Simulation summary

| Compound | Symmetry | Theory | Result |
|---|---|---|---|
| MgScInS₄ | P4₁22, No. 91 | r2SCAN+rVV10 | density 3.38 g cm⁻³; ΔE vs. competing phases 19 meV/atom; E_coh 4.53 eV atom⁻¹ |
| CaBe₂As₂ | P-3m1, No. 164 | HSE06 + spin-orbit coupling | conductivity-to-relaxation-time ratio (undoped, a direction, 600 K) 0.00017 ×10¹⁸ per Ω m s; conductivity-to-relaxation-time ratio (undoped, a direction, 900 K) 0.013 ×10¹⁸ per Ω m s; intrinsic c-axis conductivity per unit relaxation time (σ_c/τ) at T = 600 K 5.1e-05 ×10¹⁸ per Ω m s; intrinsic c-axis conductivity per unit relaxation time (σ_c/τ) at T = 900 K 0.0039 ×10¹⁸ per Ω m s |
| ReIrSi₂ | P2₁, No. 4 | r2SCAN | density 13.17 g cm⁻³; ΔE vs. competing phases 105 meV/atom; E_coh 6.43 eV atom⁻¹; total density of states (TDOS) at E_F 0.09 per eV per atom |
| Ru2AuAl3 | P4/mmm | r2SCAN | shortest Ru–Al bond length 2.52 Å; shortest Au–Al bond length 2.76 Å |